DFT results

Crystal & Space group & Theory & Remark & Result \\
\hline
InGa$_{3}$Al$_{2}$N$_{6}$ & C222 & GGA-PBEsol & - & unit-cell volume (24 atoms) 280.2 Å³; volume per atom 11.68 Å³ \\
Rh$_{5}$Zn$_{4}$Si & P4/mmm & r²SCAN & - & unit-cell volume (10 atoms) 131.2 Å³; volume per atom 13.12 Å³ \\
SiSn & P-6m2 & r2SCAN+rVV10 & - & unit-cell volume 107.5 Å³; number of formula units Z 2; volume per atom 26.88 Å³ \\
β-cristobalite silica & I-42d & non-SCC DFTB (tight binding) & - & unit-cell volume 169.0 Å³; number of atoms in the cell 12; volume per atom 14.08 Å³ \\
V$_{3}$GaB$_{4}$ & P-6m2 & GGA-PBE & - & unit-cell volume (8 atoms) 77.36 Å³ \\
AgZnSi & P-6m2 & optB88-vdW & - & unit-cell volume 155.4 Å³; number of formula units Z 3 \\
Cu3Sn4I & P-3m1 & r2SCAN+rVV10 & - & unit-cell volume (8 atoms) 183.1 Å³ \\
GeTi3O8 & P312 & rigid-ion Morse (force field) & doubtful & unit-cell volume 543.2 Å³; number of formula units Z 2; volume per atom 22.63 Å³ \\
TiMo$_{15}$ & Pm-3m & r2SCAN+SOC & - & unit-cell volume (Z = 1) 249.6 Å³ \\
Na$_{3}$AuO & Pm-3m & PBEsol+D3(BJ) & - & unit-cell volume (5 atoms) 88.65 Å³ \\
ReAlSi & I4mm & SevenNet-0 (machine-learned potential) & - & unit-cell volume (6 atoms) 83.10 Å³ \\
Li$_{3}$BiZn$_{2}$O$_{6}$ & P3$_{1}$12 & r2SCAN+rVV10 & - & unit-cell volume 357.1 Å³; number of atoms in the cell 36 \\